Calculated properties

When Rb2(O2)Br2 (P-3m1) is calculated with HSE, the calculated least direct gap is 3.25 eV.

We ran r²SCAN on monoclinic Mg3Pt7 (#12) and found that its states at the Fermi level per eV per atom of its element (Pt 5d) is 0.71.